Simulation summary

## Cu3Mo3Pt2 (space group No. 155)
MACE-MPA-0 (machine-learned potential) results
remark: without LO-TO splitting
highest zone-center phonon: 274 cm-1

## TlAgMnCl4 (space group P21/m)
DFT-HSE06 results
computed least direct gap: 4.45 eV
computed band gap with spin-orbit coupling: 4.15 eV

## Pd6ScTi (space group No. 123)
PET-OMat-S (machine-learned potential) results
lowest optical phonon at the zone centre (negative if imaginary): 100.0 cm⁻¹

## Ga5PtSc3 (space group No. 189)
PBEsol+SOC results
superconducting temperature at other mu star (0.10): 0.00 K
superconducting temperature at other mu star (0.16): 0.00 K